DFT results

When C15 CsBi2 is calculated with r2SCAN+rVV10, the interband ε2 (0.5 eV) is 121, the interband ε2 (0.75 eV) is 42, the interband ε2 (1 eV) is 15, the interband ε2 (1.25 eV) is 6.6, the interband ε2 (1.5 eV) is 4.0 and the interband ε2 (2 eV) is 2.4.

We ran r2SCAN+rVV10 shifted to the HSE06 gap on RbPuSnS3 [P21/m] and found that its refractive index at long wavelengths is 2.38, its electronic permittivity is 5.68, its refractive index at 589 nm is 2.62, its birefringence at long wavelengths is 0.375, its birefringence at 589 nm is 0.559 and its onset of direct absorption at 1 per μm is 1.77 eV.

When a film of monoclinic Y2SiO5(10-1) on orthorhombic Ca2GeO4(101) is calculated with r2SCAN+rVV10, the work of separation is 1.64 J/m², the shortest distance across is 2.15 Å and the interface dipole is 3.10 eV.

When As on Si's site in MgCdSi2P4 [I-4] (site 2d at 0 0.5 0.75) is calculated with r2SCAN with HSE06 band edges, the emission width at 300 K (hole capture at charge 0) is 0.27 eV.

When YNi4Cu [#65] is calculated with DFT (r2SCAN), the shear modulus is 70.6 GPa, the Young's modulus is 184 GPa, the Poisson ratio is 0.30, the density is 7.97 g/cm³ and the hydrostatic bulk modulus is 154 GPa.

We ran vdW-DF2 on CaYLi2Sn2 [#164] (remark: doubtful: it includes the strain energy of another functional's geometry) and found that its formation energy is -0.57 eV/atom.

We ran DFT (r2SCAN) on Sn6SiO8 [P63mc] and found that its magnetic moment is 0.00 μB/atom.

We ran DFT (r2SCAN) on a (010)-oriented surface of NiUSe3 [#62] (top layer half a plane of Ni, then Se) and found that its outer atoms move out from slab middle (Ni) is -0.47 Å.

When Ni2Pt3Cu3 [#71] is calculated with DFT (r2SCAN), the elastic constant (C44) is 88.2 GPa, the elastic constant (C55) is 96.1 GPa and the elastic constant (C66) is 88.1 GPa.

When SrMg2ZnIn4 [#166] is calculated with DFT (r2SCAN), the reflectance (450 nm) is 77 %, the reflectance (550 nm) is 78 %, the reflectance (633 nm) is 76 % and the reflectance (650 nm) is 76 %.

We ran hybrid DFT (HSE06) on AlSiCN [Pmn21] and found that its magnetic moment is 0.00 μB/atom.

When MgP4 [#14] is calculated with r2SCAN + SOC (remark: The undoped crystal's own electrons and holes change the coefficient by 10 μV/K or more up to 10¹⁹ per cm³ at 900 K, and the second set's often at heavier doping and lower temperature too. Those values hang on the gap, and on giving electrons and holes the same relaxation time. r2SCAN usually makes a gap too narrow. HSE06 gives these bands a gap of 1.20 eV), the undoped Seebeck coefficient with scattering by density of states (600 K) is -20 μV/K and the undoped Seebeck coefficient with scattering by density of states (900 K) is -150 μV/K.

We ran DFT (r2SCAN) on a (01-12)-oriented surface of Na4Sn2Ge3O12 [#167] and found that its surface ionization energy is 5.87 eV.

We ran r2SCAN+rVV10 on hexagonal LaBr3 [P63/m] and found that its mean on site force constant (La) is 103 N/m and its mean on site force constant (Br) is 63 N/m.

We ran r2SCAN with HSE06 band edges on interstitial Zr in Lu4Zr3O12 [#1] and found that its transition level above valence band (+4/+3) is 3.62 eV, its transition level below conduction band (+4/+3) is 2.33 eV, its transition level above valence band (+3/+2) is 3.84 eV, its transition level below conduction band (+3/+2) is 2.11 eV, its transition level above valence band (+2/+1) is 4.23 eV and its transition level below conduction band (+2/+1) is 1.72 eV.

When a film of cubic NiSi2(111) on monoclinic LuTaO4(010) is calculated with r2SCAN+rVV10 (remark: this method failed a lab check: work of separation), the work of separation is 0.60 J/m².